At the Boltzmann transport with scattering in proportion to the density of states (r2SCAN's bands fitted to HSE06's, without spin-orbit coupling) level, cubic Bi4Au3La3 (#220) (temperature: 900, bands: hse06) shows an undoped Seebeck coefficient at 900 K (scattering rate proportional to the DOS) of -415 μV K⁻¹.